Computed values

We ran rVV10 on C26H18Se2 [P-1] (at 2 GPa) and found that its calculated energy band gap is 1.70 eV.
We ran HSE06 hybrid DFT on NdBi₃O₄Br₄ [Amm2] (remark: 4f levels left out) and found that its calculated energy band gap is 3.24 eV.
We ran HSE06 hybrid DFT on In₂AlNAs₂ [P3m1] (in the In₂AlNSb₂ lattice) and found that its calculated energy band gap is 0.00 eV.
We ran HSEsol on NbV₂S₆ (niobium vanadium sulfide) [R3̄] and found that its calculated energy band gap is 0.00 eV.